| Compound | Symmetry | Functional | Result |
|---|---|---|---|
| Al3In5Ga2As4Sb6 | Pm | DFT-r2SCAN | unit cell volume 588.1 Å³; number of formula units Z 1 |
| gallium aluminum antimonide GaAlSb2 | Cm, #8 | r2SCAN+D3(BJ) | conventional cell volume 690.7 Å³; number of formula units Z 6; volume per atom 28.78 Å³ |
| potassium calcium aluminum fluoride KCaAlF6 | P312, #149 | DFT-r2SCAN | unit cell volume 143.5 Å³; number of atoms in the cell 9 |
| lithium zinc vanadium oxide LiZnVO4 | R3, #146 | r2SCAN+U | conventional cell volume (hexagonal axes) 1633 Å³; number of atoms in the cell 126; volume per atom 12.96 Å³ |
| potassium calcium chloride K2CaCl4 | C2/m, #12 | r2SCAN+D3(BJ) | unit-cell volume 388.0 Å³; number of formula units Z 2 |
| LuWO4Cl | P-1, #2 | DFT-r2SCAN | unit cell volume 235.6 Å³; number of atoms in the cell 14; volume per atom 16.83 Å³ |
| BaCuPTe4 | I-4, #82 | DFT-PBEsol | volume of the conventional unit cell (14 atoms) 487.5 Å³ |
| V3As2Se3 | Cm, #8 | r2SCAN+rVV10 | unit cell volume (Z = 4) 593.6 Å³ |
| ordered K0.5Na0.5CuO2 | Pmmn, #59 | r2SCAN+U | volume of the unit cell 238.4 Å³; number of atoms in the cell 16 |
| niobium vanadium telluride Nb3VTe8 | P-6m2, #187 | r2SCAN+rVV10 | conventional cell volume (Z = 1) 324.7 Å³ |
| ordered Nb4Al0.5Ga0.5Ge | P422, #89 | PET-MAD-S 1.6 (machine-learned potential) | volume of the conventional unit cell 205.0 Å³; number of atoms in the cell 12 |
| zirconium chloride ZrCl4 | P2/c, #13 | PBE+D3(BJ) | conventional cell volume (Z = 2) 275.5 Å³ |